Within PET-OMat-S (machine-learned potential), Ca₂Mn₂CuNiAs₄ (I2₁2₁2₁) is found to have a conventional cell volume (40 atoms) of 709.2 Å³.
VPdZn₆ (P4/mmm) was studied in PBEsol, where its conventional cell volume (8 atoms) equals 110.1 Å³.
Within r2SCAN+U, Li5Mn4O10 (P1) is found to have a conventional cell volume of 166.6 Å³, a number of formula units Z of 1 and a volume per atom of 8.770 Å³.
CaMgAu₅ (I-4m2) was studied in BEEF-vdW, where its conventional cell volume (Z = 2) equals 290.4 Å³.
hafnium (Hf) (Cm) was studied in r2SCAN, where its conventional cell volume equals 679.5 Å³, its number of atoms in the cell equals 30 and its volume per atom equals 22.65 Å³.
WCo₅ (Cmmm) was studied in TM, where its conventional cell volume (Z = 2) equals 133.5 Å³.
Within HSE06, Mg₂H₃(BH₄) (C2) is found to have a conventional cell volume (Z = 2) of 251.6 Å³.
Within PBEsol, mercury telluride (HgTe) (P4₂/mnm) is found to have a conventional cell volume (Z = 4) of 293.2 Å³.
Within HSE06+D3(BJ), HfZrTiTeSe₅ (P1) is found to have a conventional cell volume of 211.6 Å³, a number of formula units Z of 1 and a volume per atom of 23.51 Å³.
YAlGa (P-6m2) was studied in r2SCAN, where its conventional cell volume (3 atoms) equals 62.60 Å³.
ordered HfSi₀.₇₅Ge₀.₂₅ (P2/m) was studied in PBE, where its conventional cell volume (8 atoms) equals 144.3 Å³.
Within PET-OMAD-S (machine-learned potential), V₂GaSi (P6₃/mmc) is found to have a conventional cell volume (8 atoms) of 117.3 Å³ and a volume per atom of 14.66 Å³.